r²SCAN run on Zr2Ti2Mo3N7 (R3m) finished: conventional cell volume (hexagonal axes, Z = 3) = 438.9 Å³, volume per atom = 10.45 Å³
PET-OMat-S (machine-learned potential) run on B20 PtAl finished: conventional cell volume = 118.6 Å³, number of formula units Z = 4, volume per atom = 14.83 Å³
WC run on CaAu4Ag2 (I4/mmm) finished: volume of the conventional unit cell (14 atoms) = 270.3 Å³
r²SCAN run on Ba2TiS2Se2 (I4/mmm) finished: volume of the unit cell (Z = 2) = 377.3 Å³
GGA-PBEsol run on NiZn2Cu5 (Pmmm) finished: volume of the unit cell = 93.31 Å³, number of atoms in the cell = 8
r²SCAN run on KInSe2 (R-3m) finished: unit cell volume (hexagonal axes, 12 atoms) = 328.4 Å³
PET-OMat-S (machine-learned potential) run on BaAu2BAs (I4mm) finished: cell volume = 241.8 Å³, number of atoms in the cell = 10
GGA-PBE run on LiMnF3 (R3c) finished: volume of the unit cell (hexagonal axes, 30 atoms) = 346.2 Å³
PBE+D3(BJ) run on Al2AsNO8 (P222) finished: cell volume V = 172.9 Å³, number of formula units Z = 1
TPSS run on ScAl3O6 (Cm) finished: unit cell volume = 208.6 Å³, number of formula units Z = 2
GGA-PBEsol run on FeCo2 (P-3m1) finished: volume of the conventional unit cell = 32.08 Å³, number of formula units Z = 1
GGA-PBE run on rock-salt SrS finished: conventional cell volume = 222.0 Å³, number of atoms in the cell = 8
GGA-PBE run on FeNi2 (Cmmm) finished: volume of the conventional unit cell (Z = 4) = 134.3 Å³
GGA-PBEsol run on V4MoW3 (Fmmm) finished: volume of the conventional unit cell (32 atoms) = 457.3 Å³, volume per atom = 14.29 Å³
LDA run on Cs2PbSeSO8 (R3m) finished: volume of the unit cell (hexagonal axes, Z = 3) = 634.9 Å³
vdW-DF2 run on NaInS2 (R-3m) finished: unit-cell volume (hexagonal axes, 12 atoms) = 280.5 Å³
revPBE run on cubic perovskite CsHgF3 (Pm-3m) finished: cell volume = 107.4 Å³, number of formula units Z = 1
Stillinger-Weber (force field) run on CdHgZn4S6 (P3m1) finished: cell volume (Z = 1) = 256.9 Å³
GGA-PBE run on Co2Ni2SiGe (P-6m2) finished: unit cell volume = 67.78 Å³, number of formula units Z = 1, volume per atom = 11.30 Å³
r²SCAN run on SrFe2O6 (P-31m) finished: unit-cell volume = 110.4 Å³, number of atoms in the cell = 9
BLYP run on TmNi2B2C (I4/mmm) finished: volume of the unit cell = 133.0 Å³, number of formula units Z = 2, volume per atom = 11.08 Å³
HSE06+D3(BJ) run on Hf2N2BrI (Pmm2) finished: cell volume V = 128.3 Å³, number of formula units Z = 1, volume per atom = 21.39 Å³
MS2 run on beta-Na2S2 finished: unit cell volume = 174.0 Å³, number of formula units Z = 2
r²SCAN run on rock-salt MnSe finished: volume of the unit cell = 159.4 Å³, number of atoms in the cell = 8